Calculated properties

## tetragonal IrAlCu₆ (space group P4/mmm)
r2SCAN+SOC results
volume of the unit cell (Z = 1): 97.28 Å³

## orthorhombic Al₃PAs₂ (space group Imm2)
PET-OMAD-S (machine-learned potential) results
volume of the unit cell (12 atoms): 264.3 Å³

## Ti2Ta3 (space group C2/m)
HSE06 hybrid DFT results
volume of the unit cell (Z = 2): 177.7 Å³

## monoclinic NiSbSe₄ (space group C2/m)
rVV10 results
volume of the unit cell: 279.7 Å³
number of atoms in the cell: 12

## Cs3InO3 (space group P-1)
HSE06 hybrid DFT results
volume of the unit cell (14 atoms): 360.8 Å³

## orthorhombic GaAl₂PAs₂ (space group Imm2)
r2SCAN meta-GGA results
volume of the unit cell: 263.9 Å³
number of atoms in the cell: 12

## tetragonal RaNdFe₂O₅ (space group P4/mmm)
r2SCAN meta-GGA results
volume of the unit cell (Z = 1): 121.2 Å³
volume per atom: 13.47 Å³

## Th5C2As4 (space group I4/m)
r2SCAN meta-GGA results
volume of the unit cell (22 atoms): 531.5 Å³

## monoclinic TlCuTiSe₃ (space group P2₁/m)
r2SCAN meta-GGA results
volume of the unit cell: 278.5 Å³
number of atoms in the cell: 12

## CoSeS (space group Pmn21)
DFT (PBEsol) results
volume of the unit cell: 89.96 Å³
number of formula units Z: 2

## vacancy-ordered double perovskite cesium hexaiodotitanate
r2SCAN+rVV10 results
volume of the unit cell (Z = 4): 1490 Å³

## LiZn3F8 (space group Cm)
r2SCAN meta-GGA results
volume of the unit cell (Z = 2): 308.9 Å³
volume per atom: 12.87 Å³

## rocksalt zinc monoxide
AM05 results
volume of the unit cell (Z = 4): 77.34 Å³

## hexagonal LiBaAs (space group P6₃/mmc)
DFT-LDA results
volume of the unit cell: 154.2 Å³
number of formula units Z: 2

## monoclinic SrCaFeTaO₆ (space group P2₁)
r2SCAN meta-GGA results
volume of the unit cell: 242.6 Å³
number of atoms in the cell: 20

## Rh (space group Fm-3m)
HSE06 hybrid DFT results
volume of the unit cell (4 atoms): 53.98 Å³
volume per atom: 13.50 Å³

## tetragonal TaTiSi (space group P4/nmm)
MACE-MPA-0 (machine-learned potential) results
volume of the unit cell: 99.44 Å³
number of formula units Z: 2
volume per atom: 16.57 Å³

## trigonal LiPbGaF₆ (space group P312)
r2SCANh results
volume of the unit cell: 121.0 Å³
number of atoms in the cell: 9
volume per atom: 13.44 Å³

## V3Si2C2N3 (space group R3m)
SevenNet-l3i5 (machine-learned potential) results
volume of the unit cell (hexagonal axes, 30 atoms): 255.8 Å³

## tetragonal Li₅PS (space group P4/mmm)
r2SCAN meta-GGA results
volume of the unit cell: 98.90 Å³
number of atoms in the cell: 7

## cubic LaAlO3 (space group Pm-3m)
DFT-LDA results
volume of the unit cell (Z = 1): 52.60 Å³

## rhombohedral TiNb₂Ru₄Al (space group R-3m)
MS-PBEl results
volume of the unit cell (hexagonal axes): 355.3 Å³
number of atoms in the cell: 24
volume per atom: 14.81 Å³

## Na3BiO4 (space group Cmmm)
DFT (PBEsol) results
volume of the unit cell: 209.1 Å³
number of atoms in the cell: 16

## ScZr4In (space group Cmmm)
HSEsol results
volume of the unit cell (12 atoms): 270.5 Å³

## Be2Zn2Te3Se (space group Pm)
PET-MAD-S 1.6+D3(BJ) (machine-learned potential) results
volume of the unit cell: 189.0 Å³
number of formula units Z: 1

## TiNb2CN2 (space group Amm2)
DFT (PBEsol) results
volume of the unit cell: 126.2 Å³
number of formula units Z: 2
volume per atom: 10.52 Å³

## monoclinic Na₄H₄TeSSe₂ (space group Cm)
optPBE-vdW results
volume of the unit cell (24 atoms): 495.2 Å³

## Ag (space group Cmcm)
DFT (PBE) results
volume of the unit cell (4 atoms): 71.42 Å³

## trigonal NaSrPuCl₆ (space group P-31c)
r2SCAN+U results
volume of the unit cell: 539.6 Å³
number of atoms in the cell: 18
volume per atom: 29.98 Å³

## rhombohedral Ca₃Ta₄O₁₂F₂ (space group R-3m)
HSE06 hybrid DFT results
volume of the unit cell (hexagonal axes, 63 atoms): 849.9 Å³
volume per atom: 13.49 Å³

## rhombohedral ZrGeSi₄N₈ (space group R3m)
GFN1-xTB (tight binding) results
volume of the unit cell (hexagonal axes): 406.1 Å³
number of atoms in the cell: 42
volume per atom: 9.670 Å³

## tetragonal Sc₂Te (space group I4/mmm)
PET-OMat-S (machine-learned potential) results
volume of the unit cell: 274.5 Å³
number of formula units Z: 4